First-principles data

Within r2SCAN with HSE06 band edges, a vacancy on the Si sublattice in S₄SiSr₂ (space group #11) (remark: further charges may be stable; By its imaginary polar vibration the perfect crystal would distort at 0 K, and these numbers are for the undistorted form) is found to have a PL band width W(300 K) for hole capture by the -4 state of 0.51 eV. Within r2SCAN with HSE06 band edges, Ga on the In site in ordered In₀.₅Ga₁.₅O₃ (space group #2) is found to have an emission FWHM at 300 K for electron capture in charge state +1 of 0.65 eV.